Calculated properties

- Al2Zn3 (R-3m): r²SCAN London penetration depth without defects in r2SCAN, with any correction for spin-orbit coupling 24 nm, coherence length without defects in r2SCAN, with any correction for spin-orbit coupling 3084 nm, product of λ and the phonons' mean square energy in r2SCAN, with any correction for spin-orbit coupling 194 meV², logarithmic mean energy of the phonons that couple in r2SCAN, with any correction for spin-orbit coupling 15.8 meV